Simulation summary

HSE06 run on LiLa2VO6 (space group #2) finished: theoretical band gap = 4.47 eV